DFT results

Nb2PtSe4S2 in C2/m by r2SCAN+rVV10 (remark: metallic, and in good metals electrons carry most of the heat) -> ratio of bulk modulus to shear modulus 1.86, longitudinal acoustic velocity 3.39 km s⁻¹, speed of sound (transverse waves) 1.90 km s⁻¹, mean sound velocity vm 2.11 km s⁻¹, Debye temperature 227 K, minimum lattice thermal conductivity κ_min 0.52 W m⁻¹ K⁻¹
MgRh4Zn2Sn in R-3m by r2SCAN -> shortest Rh–Zn distance 2.58 angstrom, shortest Rh–Sn distance 2.63 angstrom, shortest Mg–Rh distance 2.67 angstrom
MgPtO3 in P2_1/c by r2SCAN -> shear modulus G 92 GPa, elastic modulus (E) 239 GPa
TeSe2 in R-3m, Li_i by r2SCAN+rVV10 with HSE06 band edges -> (0/1+) donor level above the valence band 0.41 eV, (0/1+) donor level below the conduction band 0.00 eV
V3Ag in Cmmm by r2SCAN -> number of electrons in occupied 3d states per V atom 4.0, centre of gravity of the occupied V 3d states with respect to the Fermi energy -1.46 eV, number of electrons in occupied 4d states per Ag atom 9.8, centre of gravity of the occupied Ag 4d states with respect to the Fermi energy -5.31 eV
Fe5C2 in C2/c by r2SCAN -> magnetic moment 1.62 Bohr magnetons per atom
lanthanum pentaphosphide in P2_1/m, at 300 K by r2SCAN -> median mean free path of heat-carrying phonons 23 nm, median group velocity of heat-carrying phonons 2.5 km s⁻¹, median relaxation time of heat-carrying phonons 8.5 ps
SrCoN3 in C2/m by r2SCAN -> minimum N–N interatomic distance 1.16 angstrom, shortest Co–N distance 1.69 angstrom, shortest Sr–N distance 2.57 angstrom
AcFeGe2 in Cmcm by r2SCAN -> cell volume per atom 21.9 Å^3/atom
Sc12Co6Ag in Im-3 by r2SCAN -> density of states at the Fermi level 0.72 per eV per atom
Au2SiBi in R-3m by r2SCAN -> color coordinate L* 90, CIELAB red-green coordinate a* 2, b* -1, chroma (C*ab) 2
Ta2AuZn in Cmm2 by r2SCAN -> absorption cross section per unit volume of a small sphere in water from 400 to 700 nm 16 μm²/μm³, absorption cross section per unit volume of a small sphere in water from 700 to 1350 nm 4.2 μm²/μm³
HfO2, In migration by the vacancy mechanism, polar orthorhombic, on Hf's site, paired with a vacancy of Hf, charge -5 by r2SCAN (remark: The guest and the vacancy have formal charges of one sign, so they may repel, and be kept together only by the definition; The r2SCAN search in 96 sites also met a path whose top is at only about 2.2 eV; this method missed its lab check) -> Em in the (0 1 0) plane 2.73 eV
In7P3As3Sb in Imm2, +3.38% shear strain between [100] and [001] by MACE-MPA-0 (machine-learned potential) -> total energy per atom referenced to zero strain 3.242 meV atom⁻¹, shear stress 1.057 GPa
ScTaNi4Ga2 in P-6m2 by N12 (remark: doubtful: it includes the strain energy of another functional's geometry) -> formation enthalpy -0.52 eV per atom
P63/mmc WSe2(0001) on P-3m1 SnSe2(0001) by r2SCAN+rVV10 with dielectric-dependent hybrid r2SCAN band edges (remark: this method missed its lab check) -> valence band offset of the film with respect to the substrate 1.02 eV, conduction band offset of the film with respect to the substrate 1.01 eV
Sc2InN3 in Immm, at 10 GPa by BEEF-vdW -> wavenumber of the lowest-lying optical phonon at the Brillouin zone centre (negative if imaginary) 144.6 cm⁻¹
MoCr5 in Cmmm by r2SCAN -> local magnetic moment on Mo -1.04 Bohr magnetons
vaesite (nickel disulfide) by r2SCAN -> elastic constant C11 189 GPa, elastic constant C12 46.0 GPa, elastic constant C44 68.9 GPa
HfTiN2 in I41/amd by r2SCAN -> shortest Ti–N distance 2.18 angstrom, shortest Hf–N distance 2.20 angstrom
thortveitite-type manganese pyroarsenate, (110) surface, 10.4 Å film by HSE12 (remark: not the ground state) -> E_vac − E_VBM 7.46 eV
Al8SbAs7 in F-43m by r2SCAN (remark: signs depend on the cell's orientation) -> second-order NLO tensor element d14 -30.1 pm/V
KNaCa2I2Br4 in Amm2 by r2SCAN -> volumetric mass density 3.508 g/cm^3, mean nearest-neighbour distance 3.022 angstrom, lattice constant a 11.52 angstrom, unit cell dimension b 4.228 angstrom, unit-cell edge length c 13.91 angstrom, d_avg (I site to first-shell neighbours) 3.154 angstrom
Y2NiIr in P2_1/m by r2SCAN -> formation enthalpy -0.66 eV per atom